PBE gives trigonal Ag1 La1 O1 S1 (space group P3m1) a unit cell volume (4 atoms) of 89.44 Å³ and a volume per atom of 22.36 Å³.

r²SCAN predicts that rhombohedral Mg1 S2 Sc1 (space group R-3m) has a unit cell volume (hexagonal axes) of 212.2 Å³, a number of atoms in the cell of 12 and a volume per atom of 17.68 Å³.